Computed values

[r2SCAN] AgCaF₆Tl in P4₂nm: F 2p electron count per atom (filled states) = 5.7, occupied F 2p band center relative to the valence band maximum = -3.90 eV
[r²SCAN+rVV10] AsS₂SeSn₄ in P2/m: average Bader volume of Sn = 22.1 Å³, average Bader volume of As = 27.2 Å³, average Bader volume of Se = 28.3 Å³, average Bader volume of S = 25.8 Å³
[r2SCAN] Mg₃RuSc₄ in P4/mmm: average Bader charge of Sc = 1.06 e, average Bader charge of Mg = -0.51 e, average Bader charge of Ru = -2.70 e
[r2SCAN] Ga₃RuSc₃Si₂ in P6̄2m, 99Ru Mössbauer spectrum: ruthenium isomer shift referenced to metallic ruthenium = -0.33 mm/s, signed quadrupole coupling constant (QCC) of Ru = 0.25 mm/s, EFG V_zz (Ru) = 3.28 ×10²¹ V/m², EFG asymmetry (Ru) = 0.00
[r²SCAN+rVV10] C₁₂H₁₂CoN₁₀O₂ in P2₁/c: Co 3d electron count per atom (filled states) = 7.2, occupied Co 3d band center relative to the valence band maximum = -1.72 eV, C 2p electron count per atom (filled states) = 2.5, occupied C 2p band center relative to the valence band maximum = -5.65 eV, O 2p electron count per atom (filled states) = 5.1, occupied O 2p band center relative to the valence band maximum = -5.17 eV
[HSE06] AgAlSiSe4 in I-4, V on Al's site: E(0/+) - E_VBM = 0.10 eV, E_CBM - E(0/+) = 2.84 eV, E(-/0) - E_VBM = 1.68 eV, E_CBM - E(-/0) = 1.26 eV
[r2SCAN] Si₄W₃ in I4/mmm: density of states at the Fermi level with spin-orbit coupling = 0.15 per eV per atom, spin-orbit-corrected cohesive energy E_coh = 6.16 eV/atom
[r2SCAN] Ba3YIrO6 in R-3c, at 600 K: cutoff frequency for 50% of the phonon heat transport = 61 cm⁻¹, cutoff frequency for 90% of the phonon heat transport = 159 cm⁻¹